| crystal | space group | method | result |
|---|---|---|---|
| SnSc₆Si₂ | Immm, no. 71 | DFT-r2SCAN | energy above the ground-state hull 51 meV per atom; cohesive energy (E_coh) 4.74 eV atom⁻¹; DOS(EF) 0.64 per eV per atom; band-structure Sommerfeld coefficient γ_band 13.59 mJ/(mol K²); volumetric mass density 3.86 g/cm3; formation energy per atom including spin-orbit coupling -0.654 eV atom⁻¹ |
| Th₂LaK₃Te₆ | C2/m, no. 12 | r²SCAN+rVV10 | energy above the ground-state hull 34 meV per atom; cohesive energy (E_coh) 4.39 eV atom⁻¹; DOS(EF) 0.59 per eV per atom; band-structure Sommerfeld coefficient γ_band 16.6 mJ/(mol K²); volumetric mass density 5.63 g/cm3; formation energy per atom including spin-orbit coupling -1.491 eV atom⁻¹ |
| GaInSr₃ | Cmcm, no. 63 | DFT-r2SCAN | energy above the ground-state hull 76 meV per atom; DOS(EF) 0.36 per eV per atom; band-structure Sommerfeld coefficient γ_band 4.20 mJ/(mol K²); volumetric mass density 4.08 g/cm3 |
| ZnMo₃Ti₄ | Pmmm, no. 47 | DFT-r2SCAN | energy above the ground-state hull 55 meV per atom; cohesive energy (E_coh) 4.75 eV atom⁻¹; DOS(EF) 1.09 per eV per atom; band-structure Sommerfeld coefficient γ_band 20.48 mJ/(mol K²); volumetric mass density 7.23 g/cm3 |
| Sn₃Ni₅ | C2/c, no. 15 | DFT-r2SCAN | energy above the ground-state hull 21 meV per atom; cohesive energy (E_coh) 4.31 eV atom⁻¹; DOS(EF) 0.60 per eV per atom; band-structure Sommerfeld coefficient γ_band 11.44 mJ/(mol K²); volumetric mass density 9.42 g/cm3; formation energy per atom including spin-orbit coupling -0.179 eV atom⁻¹ |
| SnYLa₂N | P4/mmm, no. 123 | r²SCAN+rVV10 | energy above the ground-state hull 98 meV per atom; cohesive energy (E_coh) 5.39 eV atom⁻¹; DOS(EF) 0.67 per eV per atom; band-structure Sommerfeld coefficient γ_band 7.95 mJ/(mol K²); volumetric mass density 6.64 g/cm3; formation energy per atom including spin-orbit coupling -1.173 eV atom⁻¹ |
| Al₂Rh₄NiMg | P4/mmm, no. 123 | DFT-r2SCAN | energy above the ground-state hull 21 meV per atom; cohesive energy (E_coh) 5.15 eV atom⁻¹; DOS(EF) 0.28 per eV per atom; band-structure Sommerfeld coefficient γ_band 5.20 mJ/(mol K²); volumetric mass density 8.55 g/cm3 |
| Ir₃FeTi₄ | I4/mmm, no. 139 | DFT-r2SCAN | energy above the ground-state hull 22 meV per atom; cohesive energy (E_coh) 6.39 eV atom⁻¹; DOS(EF) 0.49 per eV per atom; band-structure Sommerfeld coefficient γ_band 9.36 mJ/(mol K²); volumetric mass density 11.71 g/cm3; formation energy per atom including spin-orbit coupling -0.789 eV atom⁻¹ |
| Ga₅CuLa₆ | Cmmm, no. 65 | DFT-r2SCAN | energy above the ground-state hull 83 meV per atom; cohesive energy (E_coh) 4.00 eV atom⁻¹; DOS(EF) 0.88 per eV per atom; band-structure Sommerfeld coefficient γ_band 24.8 mJ/(mol K²); volumetric mass density 6.48 g/cm3 |
| TiZr₃C₂Se₂ | P3m1, no. 156 | DFT-r2SCAN | energy above the ground-state hull 20 meV per atom; cohesive energy (E_coh) 6.58 eV atom⁻¹; DOS(EF) 0.20 per eV per atom; band-structure Sommerfeld coefficient γ_band 3.76 mJ/(mol K²); volumetric mass density 6.64 g/cm3 |
| AlNi₈ | I4/mmm, no. 139 | DFT-r2SCAN | energy above the ground-state hull 24 meV per atom; cohesive energy (E_coh) 4.70 eV atom⁻¹; DOS(EF) 0.85 per eV per atom; band-structure Sommerfeld coefficient γ_band 18.09 mJ/(mol K²); volumetric mass density 8.56 g/cm3 |
| L12 CuPd₃ | - | DFT-r2SCAN | energy above the ground-state hull 0.0 meV per atom; cohesive energy (E_coh) 4.11 eV atom⁻¹; DOS(EF) 1.08 per eV per atom; band-structure Sommerfeld coefficient γ_band 10.16 mJ/(mol K²); volumetric mass density 11.25 g/cm3 |